r²SCAN with HSE06 band edges predicts that hydrogen at an interstitial site (H_i) in kesterite Cu2ZnSnSe4 (space group No. 82) (under the most favorable growth conditions for the defect) has a formation energy at the VBM for charge state +1 of 1.16 eV, a formation energy at the VBM for charge state 0 of 1.93 eV and a formation energy at the VBM for charge state -1 of 2.81 eV.

r²SCAN+rVV10 with HSE06 band edges predicts that a calcium vacancy (V_Ca) in SrCaMgSbAs (space group No. 36) (under the most favorable growth conditions for the defect) (remark: further charges may be stable) has a formation energy at the VBM for charge state +3 of 3.57 eV, a formation energy at the VBM for charge state +2 of 3.22 eV, a formation energy at the VBM for charge state +1 of 3.77 eV, a formation energy at the VBM for charge state -1 of 3.60 eV and a formation energy at the VBM for charge state -2 of 3.81 eV.

r²SCAN with HSE06 band edges predicts that an indium vacancy (V_In) in stannite-type CuZn2InSe4 (under the most favorable growth conditions for the defect) has a formation energy at the VBM for charge state +3 of 2.46 eV, a formation energy at the VBM for charge state +2 of 2.15 eV, a formation energy at the VBM for charge state -2 of 3.29 eV and a formation energy at the VBM for charge state -3 of 4.66 eV.

r²SCAN with HSE06 band edges predicts that a gold vacancy (V_Au) in Y3Au3Sb4 (space group No. 220) (under the most favorable growth conditions for the defect) has a formation energy at the VBM for charge state 0 of 1.09 eV and a formation energy at the VBM for charge state -1 of 1.11 eV.

r²SCAN with HSE06 band edges gives the zinc self-interstitial (Zn_i) in MgZn3Se4 (space group No. 215) (under the most favorable growth conditions for the defect) (remark: further charges may be stable) a formation energy at the VBM for charge state +1 of 0.93 eV, a formation energy at the VBM for charge state 0 of 2.91 eV and a formation energy at the VBM for charge state -1 of 6.21 eV.

r²SCAN+rVV10 with HSE06 band edges predicts that a lithium vacancy (V_Li) in NaLi2CuBr4 (space group No. 121) (host decomposition products as atomic reservoirs) (remark: further charges may be stable) has a formation energy at the VBM for charge state 0 of 0.28 eV and a formation energy at the VBM for charge state -1 of 1.58 eV.

r²SCAN+rVV10 with HSE06 band edges gives chlorine on the selenium site (Cl_Se) in AsSe2 (space group No. 5) (4c position, (x, y, z) = (0.17, 0.79, 0.85), growth chemical potentials minimizing the defect's E_form) a formation energy at the VBM for charge state +1 of 0.06 eV, a formation energy at the VBM for charge state 0 of 1.04 eV and a formation energy at the VBM for charge state -1 of 2.38 eV.

r²SCAN+rVV10 with HSE06 band edges gives the fluorine self-interstitial (F_i) in SnPO3F (space group No. 14) (under the most favorable growth conditions for the defect) a formation energy at the VBM for charge state +1 of -0.19 eV, a formation energy at the VBM for charge state 0 of 1.89 eV and a formation energy at the VBM for charge state -1 of 3.04 eV.

r²SCAN with HSE06 band edges predicts that chromium on the calcium site (Cr_Ca) in SrCaSi (space group No. 62) (under the most favorable growth conditions for the defect) has a formation energy at the VBM for charge state +2 of 0.94 eV, a formation energy at the VBM for charge state +1 of 0.98 eV, a formation energy at the VBM for charge state 0 of 1.25 eV and a formation energy at the VBM for charge state -1 of 1.71 eV.

r²SCAN with HSE06 band edges gives a cadmium vacancy (V_Cd) in HgCdO2 (space group No. 166) (host decomposition products as atomic reservoirs) (remark: further charges may be stable) a formation energy at the VBM for charge state 0 of 4.96 eV and a formation energy at the VBM for charge state -2 of 6.54 eV.

r²SCAN with HSE06 band edges gives holmium on the cadmium site (Ho_Cd) in B1 CdS (under the most favorable growth conditions for the defect) (remark: Its formation energy is below zero at every Fermi level, so either the crystal takes up this defect in bulk, or a competing phase that would limit it isn't listed) a formation energy at the VBM for charge state +1 of -1.55 eV and a formation energy at the VBM for charge state 0 of -0.31 eV.

r²SCAN+rVV10 with HSE06 band edges predicts that a silver vacancy (V_Ag) in Ag3TaS4 (space group No. 215) (under the most favorable growth conditions for the defect) has a formation energy at the VBM for charge state 0 of 1.24 eV and a formation energy at the VBM for charge state -1 of 1.54 eV.

r²SCAN with HSE06 band edges gives silicon on the gallium site (Si_Ga) in GaAl7N8 (space group No. 8) (under the most favorable growth conditions for the defect) a formation energy at the VBM for charge state +1 of -2.81 eV, a formation energy at the VBM for charge state 0 of 2.36 eV and a formation energy at the VBM for charge state -1 of 8.17 eV.

r²SCAN with HSE06 band edges gives an antimony vacancy (V_Sb) in CoSbS3 (space group No. 62) (under the most favorable growth conditions for the defect) (remark: further charges may be stable) a formation energy at the VBM for charge state +1 of 1.26 eV, a formation energy at the VBM for charge state -1 of 1.41 eV, a formation energy at the VBM for charge state -2 of 2.09 eV and a formation energy at the VBM for charge state -3 of 2.71 eV.

r²SCAN with HSE06 band edges predicts that nitrogen on the oxygen site (N_O) in LiPrO2 (space group No. 14) (4e (0.41, 0.24, 0.98), under optimal growth conditions for forming this defect) has a formation energy at the VBM for charge state +3 of -1.48 eV, a formation energy at the VBM for charge state 0 of 1.73 eV and a formation energy at the VBM for charge state -1 of 3.74 eV.

r²SCAN+rVV10 with HSE06 band edges gives Ge on As's site in BaAs2 (space group Pc) (site 2a at 0.11 0.49 0.24, in the growth that favours it most) a formation energy at the VBM for charge state +1 of 1.15 eV, a formation energy at the VBM for charge state 0 of 1.12 eV and a formation energy at the VBM for charge state -1 of 1.16 eV.

r²SCAN with HSE06 band edges gives magnesium on the lithium site (Mg_Li) in Li8Nb2O9 (space group No. 2) (Wyckoff position 2i (0.29, 0.63, 0.05), at the chemical potential limit that most favours the defect) (remark: further charges may be stable) a formation energy at the VBM for charge state +1 of -3.68 eV and a formation energy at the VBM for charge state 0 of 0.44 eV.

r²SCAN+rVV10 with HSE06 band edges predicts that a tungsten antisite on the molybdenum site (W_Mo) in WMoSe4 (space group No. 187) (under the most favorable growth conditions for the defect) has a formation energy at the VBM for charge state 0 of 0.03 eV.

r²SCAN with HSE06 band edges predicts that fluorine on the oxygen site (F_O) in Cd2ZnO3 (space group No. 44) (4d position, fractional coordinates 0, 0.15, 0.78, optimal growth conditions for forming this defect) (remark: further charges may be stable; Its formation energy is below zero at every Fermi level, so either the crystal takes up this defect in bulk, or a competing phase that would limit it isn't listed) has a formation energy at the VBM for charge state +1 of -1.71 eV.

r²SCAN+rVV10 with HSE06 band edges gives a mercury antisite on the cadmium site (Hg_Cd) in HgCd2Te2Se (space group No. 36) (under the most favorable growth conditions for the defect) a formation energy at the VBM for charge state 0 of 0.08 eV.

r²SCAN with HSE06 band edges predicts that chlorine on the oxygen site (Cl_O) in Ti3O3N2 (space group No. 8) (Wyckoff 2a, (x, y, z) = (0.91, 0, 0.56), μi fixed by the compound's decomposition products) (remark: further charges may be stable) has a formation energy at the VBM for charge state 0 of 2.58 eV.

r²SCAN with HSE06 band edges predicts that cobalt on the gallium site (Co_Ga) in chalcopyrite AgGaS2 (space group No. 122) (under the most favorable growth conditions for the defect) has a formation energy at the VBM for charge state +2 of 0.73 eV, a formation energy at the VBM for charge state +1 of 0.84 eV, a formation energy at the VBM for charge state 0 of 0.68 eV, a formation energy at the VBM for charge state -1 of 1.57 eV and a formation energy at the VBM for charge state -2 of 4.47 eV.

r²SCAN+rVV10 with HSE06 band edges gives the selenium self-interstitial (Se_i) in Ge4Se3S (space group No. 2) (under the most favorable growth conditions for the defect) (remark: further charges may be stable) a formation energy at the VBM for charge state +4 of 2.30 eV, a formation energy at the VBM for charge state +3 of 1.97 eV, a formation energy at the VBM for charge state +2 of 1.65 eV, a formation energy at the VBM for charge state +1 of 2.03 eV and a formation energy at the VBM for charge state -2 of 3.75 eV.

r²SCAN with HSE06 band edges predicts that a beryllium antisite on the zinc site (Be_Zn) in Zn3BeS4 (space group No. 121) (4d position, fractional coordinates 0, 0.5, 0.25, optimal growth conditions for forming this defect) has a formation energy at the VBM for charge state +2 of 0.93 eV, a formation energy at the VBM for charge state 0 of 0.12 eV and a formation energy at the VBM for charge state -2 of 8.52 eV.